{"formula": "Sc2TiAlN", "sg": "P4/mmm", "xc": "r²SCAN", "plasma frequency [eV]": 3.06, "rms Fermi velocity [×10⁵ m/s]": 3.44, "resistivity times mean free path [×10⁻¹⁶ Ω m²]": 18.6, "lowest plasma frequency [eV]": 2.96, "highest plasma frequency [eV]": 3.26, "resistivity times mean free path along best axis [×10⁻¹⁶ Ω m²]": 16.0}
{"formula": "tetragonal PuPd6Au", "sg": "P4/mmm, no. 123", "xc": "r²SCAN", "plasma frequency [eV]": 4.16, "rms Fermi velocity [×10⁵ m/s]": 5.89, "resistivity times mean free path [×10⁻¹⁶ Ω m²]": 18.6, "lowest plasma frequency [eV]": 3.56, "highest plasma frequency [eV]": 4.43, "resistivity times mean free path along best axis [×10⁻¹⁶ Ω m²]": 17.3}
{"formula": "YAgIn2", "sg": "P4/mmm", "xc": "r²SCAN", "plasma frequency [eV]": 5.80, "rms Fermi velocity [×10⁵ m/s]": 7.22, "resistivity times mean free path [×10⁻¹⁶ Ω m²]": 11.4, "lowest plasma frequency [eV]": 5.20, "highest plasma frequency [eV]": 6.08, "resistivity times mean free path along best axis [×10⁻¹⁶ Ω m²]": 10.4}
{"formula": "monoclinic Rh2Pt4Sb", "sg": "C2/m, no. 12", "xc": "r²SCAN", "plasma frequency [eV]": 3.33, "rms Fermi velocity [×10⁵ m/s]": 2.51, "resistivity times mean free path [×10⁻¹⁶ Ω m²]": 12.6, "lowest plasma frequency [eV]": 2.46, "highest plasma frequency [eV]": 3.82, "resistivity times mean free path along best axis [×10⁻¹⁶ Ω m²]": 10.2}
{"formula": "orthorhombic LaAu4Si2", "sg": "Cmmm, no. 65", "xc": "r²SCAN", "plasma frequency [eV]": 5.32, "rms Fermi velocity [×10⁵ m/s]": 8.33, "resistivity times mean free path [×10⁻¹⁶ Ω m²]": 15.2, "lowest plasma frequency [eV]": 5.10, "highest plasma frequency [eV]": 5.44, "resistivity times mean free path along best axis [×10⁻¹⁶ Ω m²]": 14.9}
{"formula": "Nb5W3", "sg": "P4/mmm", "xc": "r²SCAN", "plasma frequency [eV]": 7.00, "rms Fermi velocity [×10⁵ m/s]": 6.05, "resistivity times mean free path [×10⁻¹⁶ Ω m²]": 6.82, "lowest plasma frequency [eV]": 5.73, "highest plasma frequency [eV]": 7.56, "resistivity times mean free path along best axis [×10⁻¹⁶ Ω m²]": 5.76}
{"formula": "orthorhombic SrNi6Sn6", "sg": "Immm, no. 71", "xc": "r²SCAN", "plasma frequency [eV]": 3.14, "rms Fermi velocity [×10⁵ m/s]": 3.19, "resistivity times mean free path [×10⁻¹⁶ Ω m²]": 17.6, "lowest plasma frequency [eV]": 2.49, "highest plasma frequency [eV]": 3.91, "resistivity times mean free path along best axis [×10⁻¹⁶ Ω m²]": 12.7}
{"formula": "hexagonal Ho5Rh3", "sg": "P6_3/mcm, no. 193", "xc": "r²SCAN", "plasma frequency [eV]": 2.38, "rms Fermi velocity [×10⁵ m/s]": 2.64, "resistivity times mean free path [×10⁻¹⁶ Ω m²]": 26.0, "lowest plasma frequency [eV]": 2.21, "highest plasma frequency [eV]": 2.70, "resistivity times mean free path along best axis [×10⁻¹⁶ Ω m²]": 18.6}
{"formula": "monoclinic AuIrTe4", "sg": "P2/m, no. 10", "xc": "r2SCAN+rVV10", "plasma frequency [eV]": 1.38, "rms Fermi velocity [×10⁵ m/s]": 3.63, "resistivity times mean free path [×10⁻¹⁶ Ω m²]": 102, "lowest plasma frequency [eV]": 0.86, "highest plasma frequency [eV]": 1.63, "resistivity times mean free path along best axis [×10⁻¹⁶ Ω m²]": 76.5}
{"formula": "Ho5Ni2Bi", "sg": "I4/mcm", "xc": "r²SCAN", "plasma frequency [eV]": 2.02, "rms Fermi velocity [×10⁵ m/s]": 2.19, "resistivity times mean free path [×10⁻¹⁶ Ω m²]": 28.9, "lowest plasma frequency [eV]": 1.94, "highest plasma frequency [eV]": 2.18, "resistivity times mean free path along best axis [×10⁻¹⁶ Ω m²]": 26.9}
{"formula": "tetragonal Ba5GeSi2", "sg": "I4/mcm, no. 140", "xc": "r²SCAN", "plasma frequency [eV]": 1.42, "rms Fermi velocity [×10⁵ m/s]": 2.82, "resistivity times mean free path [×10⁻¹⁶ Ω m²]": 81.0, "lowest plasma frequency [eV]": 0.78, "highest plasma frequency [eV]": 1.64, "resistivity times mean free path along best axis [×10⁻¹⁶ Ω m²]": 62.8}
{"formula": "orthorhombic Pd3Au", "sg": "Pmmn, no. 59", "xc": "r²SCAN", "plasma frequency [eV]": 3.82, "rms Fermi velocity [×10⁵ m/s]": 2.82, "resistivity times mean free path [×10⁻¹⁶ Ω m²]": 12.3, "lowest plasma frequency [eV]": 3.38, "highest plasma frequency [eV]": 4.48, "resistivity times mean free path along best axis [×10⁻¹⁶ Ω m²]": 10.0}